Calculated properties

| Crystal | Space group | Case | Method | Remark | Result |
|---|---|---|---|---|---|
| VTa | Pm-3m | - | r²SCAN+rVV10 | - | maximum local magnetic moment 1.22 μB; Js 0.00 T; abs((N_↑ − N_↓)/(N_↑ + N_↓)) at EF 0.00 %; energetic preference for ferromagnetism over the lowest-lying alternative ordering -45 meV per magnetic atom |
| Ni₃Hf₅ | P4/mmm | - | BEEF-vdW | - | average volume per atom 17.7 Å^3/atom |
| rhombohedral RbLaS₂(0001)/tetragonal BaO₂(001), lattice match 3 | - | - | r²SCAN+rVV10 | - | work of separation W_sep 0.200 J m⁻²; shortest nearest-neighbour distance across the interface 2.73 angstrom; potential step due to the interface dipole 0.00204 eV |
| Pd₂MnZn₂O₈ | C2/m | (3 1 0) slab, O-terminated, with O beneath, from the bulk band edges | DFT-r2SCAN | - | surface ionization energy 7.55 eV |
| LuLi₃I₆ | C2 | - | r²SCAN+rVV10 | - | average volume per atom 32.3 Å^3/atom |
| Y2MnRh3Ge4 | P-4m2 | - | DFT-r2SCAN | - | Y 4d electron count per atom (filled states) 2.0; Y 4d-band center vs. EF (occupied states) -2.50 eV; Mn 3d electron count per atom (filled states) 5.6; Mn 3d-band center vs. EF (occupied states) -3.03 eV; Rh 4d electron count per atom (filled states) 8.4; Rh 4d-band center vs. EF (occupied states) -2.86 eV |
| AlBa₃N₃ | P6₃/m | - | r²SCAN, harmonic | - | softest optical mode frequency at the Γ point (r2SCAN, negative for an unstable mode) 61 1/cm; r2SCAN wavenumber of the highest optical mode at Γ excluding the non-analytical term 699 1/cm; min. cell-doubling phonon freq. (r2SCAN, imaginary as negative) 31 1/cm; r2SCAN most negative phonon frequency (0 if no imaginary modes) 0 1/cm; highest phonon frequency calculated with r2SCAN 730 1/cm; mode-averaged phonon frequency ω_avg from the r2SCAN meta-GGA 253 1/cm |
| Zn₂NiZr₆ | P-62m | - | DFT-r2SCAN | - | compression modulus 104 GPa |
| TiFeNiAl | F-43m | - | PBEsol+DMFT | - | largest screened d-shell local moment in the paramagnetic phase 0.499 μB; maximum instantaneous local moment of a d shell 1.721 μB |
| AuYSrS₃ | Cmcm | - | DFT-HSE06 | - | theoretical bandgap 2.56 eV |
| CaTl₃Li₃I₈ | R-3m | - | r²SCAN+rVV10 | - | electric field gradient (EFG) Vzz at calcium nuclei 0.39 ×10²¹ V/m²; asymmetry parameter η of the Ca EFG tensor 0.00; magnitude of the Ca quadrupole coupling constant 0.386 MHz; highest Ca NQR frequency 0.083 MHz |
| CeAs₂O₆F₂ | P-3m1 | - | r²SCAN+rVV10 shifted to the HSE06 gap | - | direct-transition absorption onset at α = 1 × 10⁴ cm⁻¹ 3.77 eV; theoretical blueshift of the absorption onset from the bandgap 0.21 eV; direct-transition absorption onset at α = 10 × 10⁴ cm⁻¹ 3.93 eV; optical absorption coefficient for vertical transitions at a wavelength of 589 nm 0.00 per μm; ideal solar cell efficiency for a 0.5 μm thick absorber with direct absorption only 0.3 % |
| Ru₄Ti₃Ge | Pmmm | - | DFT-r2SCAN | - | electric field gradient (EFG) Vzz at germanium nuclei 5.74 ×10²¹ V/m²; asymmetry parameter η of the Ge EFG tensor 0.07; magnitude of the Ge quadrupole coupling constant 27.2 MHz; highest Ge NQR frequency 4.53 MHz |
| Au₉Ag₂Sr₃ | Immm | - | DFT-r2SCAN | - | Ag 4d electron count per atom (filled states) 9.9; Ag 4d-band center vs. EF (occupied states) -4.64 eV; Au 5d electron count per atom (filled states) 9.8; Au 5d-band center vs. EF (occupied states) -4.26 eV |
| CsK2PdF5 | P4/mbm | - | DFT-r2SCAN | - | theoretical widest gap in the density of states around EF 2.768 eV; theoretical E_gap (HOMO-LUMO) 2.768 eV |
| Y4Al2O9 | P21/c | N on O's site, site 4e at 0.11 0.74 0.54 | r²SCAN with HSE06 band edges | - | zero-phonon line for electron capture in charge state 0 3.66 eV; reorganisation energy λ for electron capture by a centre of charge 0 1.45 eV; mean phonon energy Eph for capture of an electron by the 0 charge state 56 meV; S (Huang–Rhys, lower bound) for e⁻ capture at q = 0 25.8; peak emission energy Eem for electron capture at charge 0 (if radiative) 2.21 eV |
| SrUSn2S6 | R3 | - | DFT-HSE06 | - | theoretical bandgap 1.31 eV |
| Zn₁₅Ni₂Sr₂ | R-3m | - | DFT-r2SCAN | - | real relative permittivity (n² − k²) at 633 nm -13; ε″(633 nm) 21 |
| ordered Mg₀.₅Cd₀.₅S₀.₇₅Se₀.₂₅ | Cmmm | neutral Cd-on-Mg antisite defect, supercell of 32 atoms | DD-RSH-CAM | - | theoretical widest gap in the density of states around EF 1.403 eV; theoretical E_gap (HOMO-LUMO) 1.403 eV |
| Hg₄Mg₂SeS₅ | Cm | - | DFT-HSE06 | - | ρ 5.948 g/cm^3; average nearest-neighbour interatomic distance 2.498 angstrom; lattice constant a 7.192 angstrom; cell parameter along the b axis 12.44 angstrom; length of lattice vector c 7.192 angstrom; β (conventional cell) 109.0 ° |
| Cd₂OS | Cm | - | r²SCAN + SOC | The undoped crystal's own electrons and holes change the coefficient by 10 μV/K or more up to 10¹⁸ per cm³ at 600 K and up to 10¹⁹ at 900 K, and the second set's often at heavier doping and lower temperature too. Those values, of which some even have their sign reversed, hang on the gap, and on giving electrons and holes the same relaxation time. r2SCAN usually makes a gap too narrow. HSE06 gives these bands a gap of 1.19 eV | intrinsic charge-carrier density (ni, 300 K) 1.9e+14 cm^-3; intrinsic charge-carrier density (ni, 600 K) 1.3e+17 cm^-3; intrinsic charge-carrier density (ni, 900 K) 1.6e+18 cm^-3 |
| Rh₂MgSc | P4/mmm | - | DFT-r2SCAN | - | intensity reflection coefficient at 450 nm 50 %; intensity reflection coefficient at 550 nm 54 %; intensity reflection coefficient at 633 nm 53 %; intensity reflection coefficient at 650 nm 52 % |
| VCuAgO₄ | I-4 | - | r²SCAN+U | - | average partial charge on silver by Bader partitioning 0.73 e; average partial charge on copper by Bader partitioning 1.23 e; average partial charge on vanadium by Bader partitioning 2.26 e; average partial charge on oxygen by Bader partitioning -1.05 e |
| RhMoZrHf | P4mm | - | DFT-r2SCAN | - | bare intraband plasma frequency ħω_p 4.51 eV; lowest of the three principal unscreened plasma energies 4.22 eV; lowest plasmon energy 12.51 eV; negative of the ratio of the real to the imaginary part of the permittivity at 633 nm 0.10; opaque-surface solar absorptance α_sol 39 %; VLT (10 nm film) 24 % |
| Fe₂BaAsP | I4mm | - | DFT-r2SCAN | - | maximum spin moment within an atomic sphere 2.75 μB; energy by which the best altermagnetic configuration is favored over the best non-altermagnetic one -198 meV per magnetic atom |
| BiCa₂BaAs | P4mm | - | r²SCAN + SOC | - | intrinsic a-axis thermopower at 900 K -534 μV K⁻¹; Sc (undoped, 900 K) -836 μV K⁻¹ |
| Rb2SrPu3O12 | P-1 | - | DFT-r2SCAN | - | electron effective mass m* 7.70 m₀ |
| Sn₂PdSr₂O₈ | C2/m | - | DFT-HSE06 | - | theoretical bandgap 3.83 eV |
| film of cubic Xe(110) on high-temperature BaSiO₃(001) | - | - | r²SCAN+rVV10 with HSE06 band edges | - | Ev(film) - Ev(substrate) -1.53 eV; Ec(film) - Ec(substrate) -1.02 eV |
| TiSi/diamond(111) | - | - | DFT-r2SCAN | - | areal energy density of the interface 3.21 J m⁻² |
| Sc₃P | Pnma | (0 1 0) slab, 12.4 Å thick film | DFT-r2SCAN | - | density of states N(E) averaged over approximately EF ± 0.2 eV 1.093 states/eV per atom |
| SnCa₂Se₄ | Cmmm | neutral Se vacancy (4-fold site), 28-atom supercell, elemental reference states | DFT-PBEsol | - | ΔEf 1.29 eV |